First-principles data

[r2SCAN meta-GGA] Mg3Rh4Sn intermetallic (#166): calculated band gap = 0.00 eV
[r2SCAN meta-GGA] sigma-phase Al4Ta11: atomic volume = 17.3 Å^3/atom
[r2SCAN+rVV10 with HSE06 band edges] C2/m Ni3Sn4(100) on C2/c Bi2Se3O10(100), fit 2 (remark: this method failed a lab check: a barrier's change between two metals on one substrate): barrier height ΦBn = 1.33 eV, barrier height ΦBp = 3.36 eV
[r2SCAN meta-GGA] Ca2ZnSi2O7 (P-421m): length of lattice vector a = 7.810 Å, c lattice constant = 4.992 Å [measured: a = 7.87, c = 5.01 Å (melilite, 298 K, X-ray diffraction)]
[r2SCAN with HSE06 band edges] Bi2O6Se (#68), point defect C_O, site 16i at 0.16 0.18 0.41 (remark: further charges may be stable): ε(2+/+) − Ev = 1.64 eV, Ec − ε(2+/+) = 1.89 eV, ε(+/0) − Ev = 2.06 eV, Ec − ε(+/0) = 1.47 eV
[r2SCAN+rVV10] Sr(HSeO3)2 (strontium hydrogen selenite) (#2): DOS effective mass m*_DOS (holes) = 3.2 m₀, Nv at 300 K = 1.5e+20 cm⁻³, splitting of the top two valence bands = 0.13 eV
[r2SCAN meta-GGA] Ti2PdZn5 intermetallic (#139): atomic volume = 14.6 Å^3/atom
[HSE06 + spin-orbit coupling] SrCuScTe2S (Cmcm), electrons: thermopower at 300 K for a doping level of 1e+18 cm⁻³ = -396 μV K⁻¹, thermopower at 300 K for a doping level of 1e+19 cm⁻³ = -207 μV K⁻¹, thermopower at 300 K for a doping level of 1e+20 cm⁻³ = -68 μV K⁻¹
[r2SCAN+U] CaLaFeO4 (calcium lanthanum iron oxide) (#20): valence-band separation Ev1 − Ev2 within the VBM spin channel = 0.23 eV
[r2SCAN+rVV10] In2HfF6 (indium hafnium fluoride) (#12): atomic volume = 18.1 Å^3/atom
[r2SCAN+SOC] VTaGe4 (vanadium tantalum germanide) (#2): atomic volume = 15.3 Å^3/atom
[r2SCAN+rVV10 shifted to the HSE06 gap] Pb2Rb2SSe2 (#12): principal index of refraction at λ = 589 nm with vibration direction 26° from c = 2.52, refractive index at 589 nm for light polarized along b = 2.75, index of refraction at 589 nm along a principal axis tilted 53° from a = 3.62